DFT results

## rhombohedral NaKO in R3m, No. 160
MACE-MPA-0 (machine-learned potential) results
volume of the unit cell (hexagonal axes): 177.5 Å³
number of atoms in the cell: 9

## orthorhombic FeRh₆Zn₅ in Immm, No. 71
DFT (r2SCAN) results
conventional cell volume (24 atoms): 318.7 Å³

## hexagonal ThBeSn in P6₃/mmc, No. 194
DFT (r2SCAN) results
volume of the unit cell (Z = 2): 135.4 Å³

## orthorhombic LaCoSi₂O₇ in Cmme, No. 67
PBE+U results
unit cell volume: 510.8 Å³
number of atoms in the cell: 44

## triclinic ordered In₀.₅Ga₁.₅S₃ in P1, No. 1
DFT-PBEsol results
volume of the unit cell (10 atoms): 221.6 Å³

## orthorhombic PbSi₃CGe₃ in Pmm2, No. 25
DFT-PBE results
conventional cell volume (Z = 1): 162.2 Å³

## monoclinic (CH₆N₃)(H₂AsO₄) in P2₁/c, No. 14
HSE06+D3 results
unit cell volume: 631.0 Å³
number of atoms in the cell: 68

## monoclinic ordered Sn₀.₆Ge₀.₄S₀.₄Se₁.₆ in Cm, No. 8
HSE06+D3 results
cell volume V (30 atoms): 742.2 Å³

## rhombohedral ordered Hg₀.₅Zn₀.₅Se in R3m, No. 160
r2SCAN+rVV10 results
conventional cell volume (hexagonal axes): 306.5 Å³
number of atoms in the cell: 12

## orthorhombic Cd₃PAs in Pmm2, No. 25
DFT-PBEsol results
cell volume: 120.9 Å³
number of formula units Z: 1
volume per atom: 24.17 Å³

## Sc3Cu3SiGe2 in P-62m
optPBE-vdW results
unit cell volume: 146.6 Å³
number of formula units Z: 1

## Hf3MoN2 in Amm2
DFT-PBE results
conventional cell volume: 175.3 Å³
number of atoms in the cell: 12

## monoclinic MgSc₂GeO₆ in P2₁/c, No. 14
DFT-PBEsol results
cell volume V (20 atoms): 199.1 Å³

## calcite-type AlBO3 in R-3c
r2SCAN+rVV10 results
cell volume V (hexagonal axes, 30 atoms): 236.1 Å³

## MnFe2O4 in R3m
r2SCAN+U+rVV10 results
unit-cell volume (hexagonal axes, 42 atoms): 483.0 Å³
volume per atom: 11.50 Å³

## Ba2TlSbO6 in Fm-3m
PET-MAD-S 1.6 (machine-learned potential) results
unit-cell volume: 598.5 Å³
number of atoms in the cell: 40

## YGaO3 in C2/m
SevenNet-l3i5 (machine-learned potential) results
unit cell volume (Z = 4): 275.5 Å³

## cubic SrCa₃O₄ in P-43m, No. 215
DFT (r2SCAN) results
conventional cell volume: 149.2 Å³
number of formula units Z: 1

## orthorhombic SnS₂ in Fdd2, No. 43
DFT (r2SCAN) results
unit cell volume (Z = 8): 693.6 Å³
volume per atom: 28.90 Å³

## tetragonal AlVO₄ in I-4, No. 82
DFT (r2SCAN) results
cell volume (Z = 2): 244.2 Å³
volume per atom: 20.35 Å³

## TiCo2Al3 in P4/mmm
DFT (r2SCAN) results
cell volume (Z = 1): 76.89 Å³

## orthorhombic NdNiAl₄ in Cmcm, No. 63
DFT (r2SCAN) results
unit cell volume (Z = 4): 426.0 Å³
volume per atom: 17.75 Å³

## Ag3CuCo2Sn2 in Amm2
DFT-PBEsol results
unit-cell volume: 250.0 Å³
number of atoms in the cell: 16

## MoPAs in Cmc21
r2SCAN+rVV10 results
volume of the conventional unit cell: 188.6 Å³
number of formula units Z: 4
volume per atom: 15.72 Å³